Compound, Symmetry, System, Functional, Result
CaEuAl3O7, P21, Mössbauer signal from 151Eu nuclei, r2SCAN, δ(Eu) relative to EuF3 0.8 mm/s
BaEuMnS3, Cmcm, Mössbauer signal from 151Eu nuclei, r2SCAN+rVV10, δ(Eu) relative to EuF3 -9.3 mm/s; e²qQ for Eu 3.63 mm/s; Vzz(Eu) 2.89 ×10²¹ V/m²; Eu quadrupolar asymmetry parameter ηQ 0.21